{"formula": "TaRu₂", "sg": "No. 181", "xc": "LDA", "average DOS within approximately ±0.2 eV of the Fermi level [states/eV per atom]": 1.222}
{"formula": "ScVIr₆", "sg": "No. 123", "xc": "r2SCAN", "average DOS within approximately ±0.2 eV of the Fermi level [states/eV per atom]": 0.726}
{"formula": "YPtAg₂", "sg": "No. 139", "case": "(100) face, slab thickness = 4.0 Å", "xc": "r²SCAN+SOC", "average DOS within approximately ±0.2 eV of the Fermi level [states/eV per atom]": 0.620}
{"formula": "Mo₂RhCo", "sg": "No. 47", "xc": "BLYP", "average DOS within approximately ±0.2 eV of the Fermi level [states/eV per atom]": 0.651, "average Fermi velocity [10⁵ m/s]": 4.705}
{"formula": "Ag₃Cu", "case": "slab model of the (0001) surface, approximately 9 Å thick, with Mg on the outermost Ag sites", "xc": "r2SCAN", "average DOS within approximately ±0.2 eV of the Fermi level [states/eV per atom]": 0.318}
{"formula": "bct elemental tin", "sg": "No. 139", "xc": "r²SCAN+rVV10", "average DOS within approximately ±0.2 eV of the Fermi level [states/eV per atom]": 0.494, "average Fermi velocity [10⁵ m/s]": 16.41}
{"formula": "Pd₅Au", "sg": "No. 123", "xc": "r2SCAN", "remark": "doubtful", "average DOS within approximately ±0.2 eV of the Fermi level [states/eV per atom]": 1.639}
{"formula": "TiSnS₂Se₂", "sg": "No. 6", "case": "under 6 GPa", "xc": "HSE06+D3(BJ)", "average DOS within approximately ±0.2 eV of the Fermi level [states/eV per atom]": 0.093}
{"formula": "YCu", "sg": "No. 63", "case": "in the unit cell of YAu", "xc": "AM05", "average DOS within approximately ±0.2 eV of the Fermi level [states/eV per atom]": 0.917, "average Fermi velocity [10⁵ m/s]": 2.848}
{"formula": "dihafnium silicide", "sg": "No. 140", "case": "(001) biaxial strain, ε = -1.2%", "xc": "PBEsol", "average DOS within approximately ±0.2 eV of the Fermi level [states/eV per atom]": 0.439, "E_strain [meV per atom]": 5.324, "mean biaxial stress (tension positive) [GPa]": -3.874}
{"formula": "Zr₄AlAsN₂", "sg": "No. 187", "case": "in the unit cell of Ti₄AlAsN₂", "xc": "HISS", "average DOS within approximately ±0.2 eV of the Fermi level [states/eV per atom]": 0.234}
{"formula": "Ag₄TeS₅", "sg": "No. 87", "case": "under 5 GPa", "xc": "PBEsol", "average DOS within approximately ±0.2 eV of the Fermi level [states/eV per atom]": 0.442}
{"formula": "PtSeTe", "sg": "No. 12", "xc": "r²SCAN+D3(BJ)", "average DOS within approximately ±0.2 eV of the Fermi level [states/eV per atom]": 0.334}
{"formula": "LaIrAl₅", "sg": "No. 123", "xc": "PBEsol", "average DOS within approximately ±0.2 eV of the Fermi level [states/eV per atom]": 0.265, "Voigt–Reuss–Hill shear modulus [GPa]": 67.92, "Young's modulus (Voigt–Reuss–Hill average) [GPa]": 165.5, "elastic modulus C11 [GPa]": 201.8, "elastic modulus C12 [GPa]": 40.96, "elastic modulus C13 [GPa]": 49.37}
{"formula": "PtAu₅", "sg": "No. 12", "xc": "WC", "average DOS within approximately ±0.2 eV of the Fermi level [states/eV per atom]": 0.349}
{"formula": "BaPt₂P", "sg": "No. 141", "case": "(110) biaxial strain, ε = +1.5%", "xc": "LDA", "average DOS within approximately ±0.2 eV of the Fermi level [states/eV per atom]": 0.327, "E_strain [meV per atom]": 4.408, "mean biaxial stress (tension positive) [GPa]": 1.885}